DFT results

formula & space group & method & remark & result \\
\hline
Hf2TiSe4S2 & P-1 & r²SCAN+D3(BJ) & - & conventional cell volume (Z = 1) 209.5 Å³; volume per atom 23.28 Å³ \\
BaNi4O7 & P63/m & PBEsol & - & cell volume V 283.0 Å³; number of formula units Z 2 \\
Pd2AgSn2 & P-3m1 & AM05 & - & conventional cell volume (5 atoms) 96.14 Å³; volume per atom 19.23 Å³ \\
Rb3Ta2AsS11 & Cc & revTPSS & - & cell volume V 1872 Å³; number of formula units Z 4 \\
CaAuAs & P6_3/mmc & PET-OMat-S (machine-learned potential) & - & unit-cell volume (6 atoms) 137.9 Å³ \\
Sc6Cu2ZnAg3 & I4mm & PBEsol & - & conventional cell volume 436.7 Å³; number of atoms in the cell 24 \\
Ti4C3 & R-3m & r²SCAN & - & unit-cell volume (hexagonal axes) 242.1 Å³; number of formula units Z 3 \\
AlGa3SbAs3 & Pm & PBEsol & - & cell volume V 192.7 Å³; number of formula units Z 1 \\
ThOs2B2 & Fddd & r²SCAN & - & unit-cell volume (Z = 8) 606.4 Å³ \\
Rb4RhO4 & C2/m & MACE-MPA-0 (machine-learned potential) & - & unit-cell volume (Z = 2) 402.8 Å³ \\
Ruddlesden-Popper distrontium titanate & I4/mmm & HSE06 & - & unit cell volume 189.7 Å³; number of formula units Z 2 \\
Ba6MoW3O18 & R3 & PBEsol & - & unit cell volume (hexagonal axes) 1222 Å³; number of formula units Z 3 \\
yttrium selenide fluoride & P4/nmm & SevenNet-l3i5 (machine-learned potential) & - & unit cell volume (6 atoms) 125.8 Å³ \\
Ge4SnSiN8 & R3m & PET-OMat-S (machine-learned potential) & - & volume of the conventional unit cell (hexagonal axes) 440.1 Å³; number of formula units Z 3 \\
TiTaO4 & P-4m2 & r²SCAN & - & unit cell volume 61.53 Å³; number of formula units Z 1; volume per atom 10.25 Å³ \\
Pb3Ge2Sn & Imm2 & HISS & - & unit cell volume (Z = 2) 397.0 Å³ \\
La2YGe & P4/mmm & HSE12+SOC & - & unit cell volume 113.3 Å³; number of atoms in the cell 4 \\
Mo4ZnGeC2 & P-6m2 & r²SCAN & - & unit cell volume 105.8 Å³; number of atoms in the cell 8 \\
Na2UTiO6 & R3 & r²SCAN & - & unit cell volume (hexagonal axes) 401.1 Å³; number of formula units Z 3 \\
W3Rh2Pt & P3m1 & LDA & - & conventional cell volume (6 atoms) 87.85 Å³; volume per atom 14.64 Å³ \\
Sr8CoIrAu2 & I4/mmm & r²SCAN & doubtful: the cell isn't fully relaxed & volume of the conventional unit cell 854.9 Å³; number of formula units Z 2 \\
La5O4(SeO3)2Cl3 & C2/m & r²SCAN & - & cell volume V 741.2 Å³; number of atoms in the cell 40 \\
Mg2V3O8 & C2/m & HSE06 & - & cell volume V 266.1 Å³; number of formula units Z 2 \\
ferric selenide & C2/m & PBE & - & unit cell volume 493.6 Å³; number of atoms in the cell 20 \\
Ag3GaAl & Cmcm & r²SCAN & - & unit cell volume (Z = 4) 336.8 Å³; volume per atom 16.84 Å³ \\
Pm6HgSe4 & Cmcm & r²SCAN+rVV10 & - & cell volume V 1212 Å³; number of atoms in the cell 44 \\
PbSeO3 & P21/m & LDA & - & unit cell volume 151.4 Å³; number of atoms in the cell 10; volume per atom 15.14 Å³ \\
Pr8CoV3O16(AsO4)4 & I-42m & r²SCAN & - & unit-cell volume 1411 Å³; number of formula units Z 2 \\
VWN & P4/nmm & r²SCAN & - & unit cell volume 66.33 Å³; number of atoms in the cell 6; volume per atom 11.05 Å³ \\
NaLi2In3Se3S3 & I212121 & r²SCAN+rVV10 & - & volume of the conventional unit cell (Z = 4) 1224 Å³ \\
Ta3Mo & Fm-3m & PET-OMAD-S (machine-learned potential) & - & unit-cell volume 271.0 Å³; number of formula units Z 4; volume per atom 16.94 Å³ \\
indium(II) sulfide & Cm & PBEsol & - & volume of the conventional unit cell 1681 Å³; number of atoms in the cell 64; volume per atom 26.27 Å³ \\